We ran r2SCAN+rVV10 on Co3Sn3As4 (P21/c) and found that its conventional cell volume (Z = 8) is 1408 Å³.

We ran PET-MAD-S 1.6 (machine-learned potential) on HfSn (P213) and found that its unit cell volume (Z = 4) is 178.4 Å³ and its volume per atom is 22.30 Å³.

When VHf3NbC5 (Imm2) is calculated with DFT (r2SCAN), the volume of the unit cell (20 atoms) is 230.9 Å³.

When KCd4P3 (R-3m, #166) is calculated with DFT (r2SCAN), the volume of the conventional unit cell (hexagonal axes) is 588.8 Å³ and the number of atoms in the cell is 24.